{"formula": "Gd3Ag2Al7", "sg": "R-3m", "xc": "r²SCAN", "bulk modulus K [GPa]": 89}
{"formula": "Os4Si12Y3", "sg": "Cmce", "xc": "r²SCAN", "shear modulus μ [GPa]": 108, "Young modulus [GPa]": 267, "Poisson ratio (ν)": 0.24, "density [g/cm³]": 7.40, "bulk modulus under hydrostatic loading [GPa]": 169, "universal anisotropy factor AU": 0.06}